Computed values

TaTi3SiC2 (Cmcm) by r2SCAN+SOC => unit-cell volume 359.5 Å³, number of atoms in the cell 28
Zr₂CoP (P2₁/m, monoclinic) by CHGNet 0.3.0 (machine-learned potential) => unit-cell volume 133.3 Å³, number of formula units Z 2